First-principles data

Q: What does GGA-PBE give for Tm6CoSi2S14 (P3)?
A: The unit-cell volume is 462.3 Å³ and the number of atoms in the cell is 23.

Q: What does r²SCAN give for cubic Fe$_{3}$Zn (#225)?
A: The conventional cell volume (Z = 4) is 194.2 Å³.

Task: estimate the HSE result for BeZn2Ge3As6 (C2).
Answer: unit-cell volume 519.9 Å³ and number of atoms in the cell 24

Task: estimate the r²SCAN result for orthorhombic Sn$_{2}$Ti (#70).
Answer: unit cell volume 1076 Å³ and number of atoms in the cell 48

Task: estimate the r²SCAN result for potarite (HgPd).
Answer: conventional cell volume 34.98 Å³ and number of formula units Z 1

Q: What does r²SCAN give for tetragonal InLaNb$_{2}$O$_{7}$ (#119)?
A: The conventional cell volume (Z = 2) is 353.9 Å³.

Task: estimate the r²SCAN result for Fe6Pd5Ni (Immm).
Answer: cell volume V (24 atoms) 319.1 Å³

Q: What does GGA-PBEsol give for rhombohedral In$_{4}$P$_{4}$SZn (#160)?
A: The volume of the unit cell (hexagonal axes, 30 atoms) is 729.5 Å³.

Task: estimate the HSEsol result for beta-trizinc diphosphate.
Answer: unit cell volume 578.2 Å³ and number of atoms in the cell 52

Q: What does r²SCAN give for tetragonal BiLuO$_{2}$Y (#107)?
A: The unit cell volume is 195.9 Å³ and the number of atoms in the cell is 10.

Q: What does GGA-PBEsol give for smithsonite (zinc(II) carbonate)?
A: The unit cell volume (hexagonal axes) is 280.0 Å³ and the number of atoms in the cell is 30.

Task: estimate the GGA-PBEsol result for tetragonal Cr$_{5}$V$_{4}$ (#139).
Answer: cell volume 213.1 Å³, number of formula units Z 2 and volume per atom 11.84 Å³

Task: estimate the GGA-PBE result for monoclinic CN$_{2}$NbTa$_{2}$ (#6).
Answer: unit cell volume 70.75 Å³, number of formula units Z 1 and volume per atom 11.79 Å³

Task: estimate the PET-MAD-S 1.6 (machine-learned potential) result for trigonal CNTa$_{4}$ (#157).
Answer: unit cell volume (Z = 3) 243.5 Å³

Q: What does r²SCAN give for rhombohedral In$_{2}$O$_{2}$Y (#166)?
A: The conventional cell volume (hexagonal axes) is 302.7 Å³ and the number of atoms in the cell is 15.

Task: estimate the GGA-PBEsol result for rhombohedral BaNi$_{2}$Si (#160).
Answer: cell volume V (hexagonal axes, 12 atoms) 235.5 Å³ and volume per atom 19.63 Å³

Q: What does WC give for trigonal Mg$_{2}$STe (#156)?
A: The cell volume V is 110.0 Å³ and the number of formula units Z is 1.

Q: What does SevenNet-l3i5 (machine-learned potential) give for tetragonal CaO$_{2}$Pd (#123)?
A: The conventional cell volume is 53.14 Å³, the number of atoms in the cell is 4 and the volume per atom is 13.29 Å³.

Q: What does SevenNet-l3i5 (machine-learned potential) give for ThMn2Ge2 (I4/mmm)?
A: The unit cell volume (Z = 2) is 176.5 Å³.

Task: estimate the MACE-MPA-0+D3(BJ) (machine-learned potential) result for monoclinic Ca$_{2}$Cd$_{3}$O$_{6}$Sr (#12).
Answer: unit cell volume 335.5 Å³, number of formula units Z 2 and volume per atom 13.98 Å³

Task: estimate the optB88-vdW result for tetragonal BaGeMg$_{4}$Si$_{2}$ (#123).
Answer: volume of the conventional unit cell 188.8 Å³, number of formula units Z 1 and volume per atom 23.60 Å³

Task: estimate the r²SCAN result for orthorhombic Cs$_{2}$Pt$_{3}$Te$_{4}$ (#69).
Answer: unit cell volume (36 atoms) 1250 Å³ and volume per atom 34.73 Å³

Q: What does HISS give for trigonal AsPd$_{2}$Te$_{3}$ (#164)?
A: The unit cell volume (Z = 2) is 277.4 Å³.

Q: What does GGA-PBEsol give for monoclinic CoTa (#11)?
A: The cell volume is 55.62 Å³ and the number of formula units Z is 2.